First-principles data

* SrKSbO3 [P2_13]: r2SCAN unit cell volume 505.0 Å³, number of atoms in the cell 24, volume per atom 21.04 Å³
* SnGeSSe3 [Cm]: PBE+D3(BJ) cell volume 277.0 Å³, number of atoms in the cell 12, volume per atom 23.08 Å³
* AgAl3 [C2/m]: EAM (force field) unit cell volume 266.4 Å³, number of formula units Z 4, volume per atom 16.65 Å³
* PdLaMgSi2 [I-4m2]: r2SCAN+rVV10 unit cell volume 191.6 Å³, number of formula units Z 2, volume per atom 19.16 Å³
* NiAs-type NiSe: SevenNet-l3i5 (machine-learned potential) volume of the unit cell 61.59 Å³, number of formula units Z 2
* AgSb3S6 [C2/m]: HISS unit cell volume (20 atoms) 474.0 Å³
* GaNiY2 [P4/mmm]: MACE-MPA-0 (machine-learned potential) unit cell volume 85.45 Å³, number of formula units Z 1
* Cu3Bi6S10I [Pnma]: r2SCAN unit cell volume 1938 Å³, number of formula units Z 4
* NbNiPd [I4mm]: r2SCAN unit cell volume 86.95 Å³, number of formula units Z 2
* HgSn2BeSe4 [P2/m]: PBEsol volume of the conventional unit cell (8 atoms) 179.5 Å³
* Al3AgNiCo [P4mm]: PET-OMat-S (machine-learned potential) unit cell volume (6 atoms) 80.20 Å³
* TiCoCl6 [R-3]: r2SCAN unit-cell volume (hexagonal axes) 516.3 Å³, number of formula units Z 3
* Al3Co [P4/mmm]: PBE cell volume 56.97 Å³, number of formula units Z 1
* Ga2In2NSb3 [P3m1]: LDA unit-cell volume (8 atoms) 205.5 Å³, volume per atom 25.69 Å³
* LiK2SbI6 [Fm-3m]: r2SCAN unit cell volume (40 atoms) 1681 Å³
* chalcopyrite MgSiN2 [I-42d]: PET-OMat-S (machine-learned potential) unit cell volume 173.0 Å³, number of formula units Z 4, volume per atom 10.81 Å³